Computed values

At the EAM (force field) level, CuAl3 [R-3m, no. 166] shows a unit cell volume (hexagonal axes, Z = 6) of 347.2 Å³.